{"compound": "HfVS₄", "space_group": "C2/m", "system": "2D slab, 1 layer", "method": "PBE+D3(BJ)", "cleaving energy [J/m^2]": 0.48}
{"compound": "hafnium ditelluride", "space_group": "P6₃mc", "system": "2D slab, 3 layers", "method": "PBE+D3(BJ)", "cleaving energy [J/m^2]": 0.49}
{"compound": "GeBi₂Te₄", "space_group": "R3̄m", "system": "2D slab, 2 layers", "method": "rVV10", "cleaving energy [J/m^2]": 0.42}
{"compound": "GeSb₂Se₄", "space_group": "R3m", "system": "2D slab, 1 layer", "method": "optB88-vdW", "cleaving energy [J/m^2]": 0.44}
{"compound": "2H-tungsten ditelluride", "system": "2D slab, 2 layers", "method": "optB86b-vdW", "cleaving energy [J/m^2]": 0.42}
{"compound": "BiSbTe₃", "space_group": "P2/m", "system": "2D slab, 1 layer", "method": "PBE+D3", "remark": "doubtful: it includes the strain energy of another functional's geometry", "cleaving energy [J/m^2]": 0.35}
{"compound": "carbon", "space_group": "R3̄m", "system": "2D slab, 1 layer", "method": "LDA", "cleaving energy [J/m^2]": 0.13}
{"compound": "Ge₄SSe₃", "space_group": "Pmc2₁", "system": "2D slab, 2 layers", "method": "rev-vdW-DF2", "cleaving energy [J/m^2]": 0.50}
{"compound": "24H-cadmium iodide", "space_group": "P3m1", "system": "2D slab, 3 layers", "method": "CHGNet 0.3.0+D3(BJ) (machine-learned potential)", "cleaving energy [J/m^2]": 0.22}
{"compound": "Sn₂S₃Se", "space_group": "Pm", "system": "2D slab, 4 layers", "method": "PBE+D3(BJ)", "cleaving energy [J/m^2]": 0.33}
{"compound": "1T-platinum diselenide", "space_group": "P3̄m1", "system": "2D slab, 1 layer", "method": "PBE+D3(BJ)", "cleaving energy [J/m^2]": 0.66}
{"compound": "germanium disulfide", "space_group": "P4₂/nmc", "system": "2D slab, 2 layers", "method": "LDA", "cleaving energy [J/m^2]": 0.27}
{"compound": "ZrTiBr₂", "space_group": "P3m1", "system": "2D slab, 3 layers", "method": "PBE+D3(BJ)", "cleaving energy [J/m^2]": 0.38}
{"compound": "zinc thiogallate", "space_group": "R3̄m", "system": "2D slab, 2 layers", "method": "r2SCAN+D3(BJ)", "cleaving energy [J/m^2]": 0.27}
{"compound": "BiSb₅Te₉", "space_group": "Cm", "system": "2D slab, 2 layers", "method": "PBE+D3(BJ)", "cleaving energy [J/m^2]": 0.46}
{"compound": "Au₂WS₄", "space_group": "P4̄2m", "system": "2D slab, 1 layer", "method": "PBE+D3(BJ)", "cleaving energy [J/m^2]": 0.36}
{"compound": "In₂SeS", "space_group": "P3m1", "system": "2D slab, 1 layer", "method": "PBE+D3(BJ)", "cleaving energy [J/m^2]": 0.30}
{"compound": "3R-MoSSe", "space_group": "R3m", "system": "sheet, 3 layers", "method": "PET-OMAD-S+D3(BJ) (machine-learned potential)", "cleaving energy [J/m^2]": 0.93}
{"compound": "TiSSe", "space_group": "P6₃mc", "system": "2D slab, 2 layers", "method": "PBE+D3(BJ)", "cleaving energy [J/m^2]": 0.50}
{"compound": "SnGeS₂Se₂", "space_group": "Pm", "system": "2D slab, 4 layers", "method": "PET-MAD-S 1.6+D3(BJ) (machine-learned potential)", "cleaving energy [J/m^2]": 0.38}
{"compound": "ScAgP₂S₆", "space_group": "P3̄1c", "system": "2D slab, 2 layers", "method": "PET-MAD-S 1.6+D3(BJ) (machine-learned potential)", "cleaving energy [J/m^2]": 0.33}
{"compound": "W3MoS6Se2", "space_group": "Cm", "system": "sheet, 2 layers", "method": "PET-OMat-S+D3(BJ) (machine-learned potential)", "cleaving energy [J/m^2]": 0.54}
{"compound": "Ga₄Te₂SeS", "space_group": "Pm", "system": "2D slab, 1 layer", "method": "PET-OMAD-S+D3(BJ) (machine-learned potential)", "cleaving energy [J/m^2]": 0.47}
{"compound": "Ge₂Bi₃SbTe₈", "space_group": "Pm", "system": "2D slab, 2 layers", "method": "rev-vdW-DF2", "remark": "doubtful", "cleaving energy [J/m^2]": 0.32}